Calculated properties

YPd2Al in P63/mmc by PET-OMat-S (machine-learned potential) => unit cell volume (Z = 2) 152.3 Å³, volume per atom 19.04 Å³
CsIn2SnGe3Te2 in Amm2, No. 38 by PBEsol => unit cell volume (18 atoms) 582.5 Å³
SrHfAu2 in P4/mmm, No. 123 by HSE06 => unit cell volume 93.47 Å³, number of formula units Z 1
SrPd4In in F-43m, No. 216 by r2SCAN => unit cell volume (24 atoms) 451.9 Å³
Sc6AsS3 in C2/m by r2SCAN => unit cell volume 409.8 Å³, number of formula units Z 2
HfZrN2 in I41/amd, No. 141 by rev-vdW-DF2 => unit cell volume 187.5 Å³, number of atoms in the cell 16, volume per atom 11.72 Å³
CoFe in P-6m2, No. 187 by MACE-MPA-0 (machine-learned potential) => unit cell volume (2 atoms) 23.18 Å³
RhHgPb4 in I422 by PET-OMAD-S (machine-learned potential) => unit cell volume (12 atoms) 294.4 Å³
HgMnTe2 in Cm, No. 8 by PBEsol => unit cell volume 253.9 Å³, number of atoms in the cell 8, volume per atom 31.73 Å³
Ca3In2As4 in C2/m, No. 12 by HSE06 => unit cell volume (18 atoms) 507.8 Å³
bixbyite In2O3 in Ia-3 by PBEsol => unit cell volume (Z = 16) 1049 Å³
Ti5Pt4Au in P4/mmm, No. 123 by HSE06 => unit cell volume (Z = 1) 154.1 Å³, volume per atom 15.41 Å³
Cs6FeMo2O10 in P-1 by r2SCAN+U => unit cell volume (Z = 2) 962.9 Å³
LuAu2In in Fm-3m by r2SCAN+SOC => unit cell volume (Z = 4) 320.8 Å³
Fe6IrAl in C2/m by PBEsol => unit cell volume (16 atoms) 189.0 Å³, volume per atom 11.81 Å³
Na3OsO6 in P21, No. 4 by r2SCAN => unit cell volume (Z = 2) 254.8 Å³
Lu2CrTh3O12 in Cmme by r2SCAN => unit cell volume 988.6 Å³, number of atoms in the cell 72, volume per atom 13.73 Å³
BiNiPbO5 in C2/m by PBE+U => unit cell volume (Z = 4) 451.5 Å³
Bi2I4O13 in P212121 by AM05 => unit cell volume 1215 Å³, number of atoms in the cell 76
bismuthinite (Bi2S3) in Pnma by r2SCAN+D4 => unit cell volume (20 atoms) 505.8 Å³, volume per atom 25.29 Å³
NaGdZn6Ni12O32 in Cm, No. 8 by r2SCAN+U => unit cell volume 1037 Å³, number of atoms in the cell 104
HfTi2N in Cmmm by HSE03 => unit cell volume (8 atoms) 118.2 Å³
TiIrCo2 in P4/mmm, No. 123 by PET-OMat-S (machine-learned potential) => unit cell volume 50.04 Å³, number of atoms in the cell 4, volume per atom 12.51 Å³
SrCa3Pt2Pd in R3m, No. 160 by PBEsol => unit cell volume (hexagonal axes, Z = 3) 508.4 Å³, volume per atom 24.21 Å³
In4Se3S2 in P21/m, No. 11 by HSEsol => unit cell volume 471.1 Å³, number of formula units Z 2
Mo2S3Te in C2/m by r2SCAN+D3(BJ)-ATM => unit cell volume (24 atoms) 485.6 Å³
γ′-Ni3Al by optB88-vdW => unit cell volume 45.12 Å³, number of formula units Z 1, volume per atom 11.28 Å³
HfZrO4 in I41/a by r2SCAN => unit cell volume (24 atoms) 267.0 Å³
MnPtS4 in C2/m by rev-vdW-DF2 => unit cell volume (12 atoms) 212.8 Å³
HgZnSe2 in P3m1, No. 156 by PBEsol => unit cell volume 102.1 Å³, number of atoms in the cell 4
InTaO4 in Cmmm, No. 65 by BLYP => unit cell volume 158.8 Å³, number of formula units Z 2
Ti3Ga in Pmmn by r2SCAN => unit cell volume (Z = 2) 129.8 Å³